First-principles data

BaLaAu4 (I-4m2, no. 119) | r2SCAN | formation enthalpy: -0.77 eV per atom